First-principles data

Within r2SCAN+rVV10, MnSnS2 [Pmn21] is found to have a volume of the unit cell (80 atoms) of 1848 Å³.

Sn2Ge3Si7 [Cm] was studied in SevenNet-l3i5 (machine-learned potential), where its cell volume V equals 562.4 Å³ and its number of atoms in the cell equals 24.

magnesium orthotitanate [I4/mmm] was studied in HSE06 hybrid DFT, where its unit cell volume equals 153.7 Å³ and its number of atoms in the cell equals 14.

Within rev-vdW-DF2, LiSeSbS [Pm] is found to have a unit cell volume (4 atoms) of 94.74 Å³.

NiPd3Ag [C2/c] was studied in EAM (force field), where its unit cell volume (20 atoms) equals 291.7 Å³ and its volume per atom equals 14.58 Å³.

tin(II) bromide [Pnma] was studied in rev-vdW-DF2, where its conventional cell volume equals 365.6 Å³ and its number of formula units Z equals 4.

Al(SO4)F [C2/c] was studied in r2SCAN meta-GGA, where its unit cell volume (28 atoms) equals 306.0 Å³ and its volume per atom equals 10.93 Å³.

Within DFT (PBEsol), chalcopyrite cadmium silicon arsenide is found to have a unit cell volume of 380.2 Å³ and a number of formula units Z of 4.

Within DFT (PBEsol), TiVTa6 [P4/mmm] is found to have a volume of the unit cell of 135.6 Å³, a number of formula units Z of 1 and a volume per atom of 16.95 Å³.

ErScSeS2 [Pnma] was studied in r2SCAN meta-GGA, where its unit-cell volume (20 atoms) equals 444.6 Å³ and its volume per atom equals 22.23 Å³.

Within vdW-DF2, CsNdO2 [R-3m] (remark: doubtful: the run may have ended in a false, metastable or unconverged electronic or spin state) is found to have a cell volume V (hexagonal axes, 12 atoms) of 256.8 Å³.

CaRhAl [Cmcm] was studied in r2SCAN meta-GGA, where its volume of the conventional unit cell equals 240.1 Å³, its number of atoms in the cell equals 12 and its volume per atom equals 20.01 Å³.

InAl3As4 [P3m1] was studied in rev-vdW-DF2, where its volume of the conventional unit cell equals 197.0 Å³, its number of formula units Z equals 1 and its volume per atom equals 24.63 Å³.

LaFe3Si2 [P6/mmm] was studied in DFT (PBEsol), where its cell volume V (Z = 1) equals 86.18 Å³.

Within WC, BaCaTi2O6 [P4mm] (remark: doubtful: it relaxed to a cell whose proportions differ from the given one's by over 8%) is found to have a unit cell volume of 121.0 Å³, a number of atoms in the cell of 10 and a volume per atom of 12.10 Å³.

Ta2AlC MAX phase [P6_3/mmc] was studied in DFT (PBEsol), where its conventional cell volume (Z = 2) equals 112.9 Å³.

LuAlS3 [Pnma] was studied in r2SCAN meta-GGA, where its cell volume V equals 496.0 Å³, its number of atoms in the cell equals 20 and its volume per atom equals 24.80 Å³.

TlGaAl2Sb4 [P-4m2] was studied in r2SCAN meta-GGA, where its unit cell volume equals 248.7 Å³ and its number of atoms in the cell equals 8.

Within DFT (PBEsol), Sr12SiGe3O4 [Pm] is found to have a cell volume of 503.6 Å³, a number of atoms in the cell of 20 and a volume per atom of 25.18 Å³.

In5As3SO2 [Pmm2] was studied in DFT (PBEsol), where its conventional cell volume equals 286.4 Å³, its number of atoms in the cell equals 11 and its volume per atom equals 26.04 Å³.

Cu2VO3(PO4) [Cc] was studied in r2SCAN+U+rVV10, where its conventional cell volume (44 atoms) equals 525.4 Å³.

Cd2Zn3STe4 [R3m] was studied in r2SCAN meta-GGA, where its unit-cell volume (hexagonal axes) equals 877.5 Å³ and its number of atoms in the cell equals 30.

BTO [Amm2] was studied in LAK, where its unit cell volume equals 134.7 Å³ and its number of formula units Z equals 2.

C22H24S2 [P-1] was studied in PET-OMat-S+D3(BJ) (machine-learned potential) (remark: doubtful: it relaxed to a cell whose proportions differ from the given one's by over 8%), where its conventional cell volume (Z = 1) equals 438.8 Å³ and its volume per atom equals 9.142 Å³.

KTP-type TlTiO(AsO4) was studied in r2SCAN+U, where its unit cell volume equals 951.7 Å³ and its number of formula units Z equals 8.

Within r2SCAN meta-GGA, W2PtIr [Amm2] is found to have a unit cell volume (16 atoms) of 242.2 Å³.

Within SevenNet-l3i5 (machine-learned potential), RuCoGe2Si2 [R-3m] is found to have a cell volume (hexagonal axes) of 265.9 Å³, a number of atoms in the cell of 18 and a volume per atom of 14.77 Å³.

ThFeH8 [Amm2] was studied in r2SCAN meta-GGA, where its unit cell volume (20 atoms) equals 141.6 Å³.

LiNi2 [Imma] was studied in MACE-MPA-0 (machine-learned potential), where its volume of the conventional unit cell (Z = 4) equals 130.8 Å³.

ScMoN3 [Pmc2_1] was studied in r2SCANh, where its cell volume (10 atoms) equals 118.3 Å³.

Within r2SCAN meta-GGA, Fe5Al3Ge2 [Cmcm] is found to have a conventional cell volume (Z = 4) of 546.0 Å³ and a volume per atom of 13.65 Å³.

Within r2SCAN meta-GGA, Ag2BeSnS4 [I-4] is found to have a unit cell volume (Z = 2) of 339.4 Å³.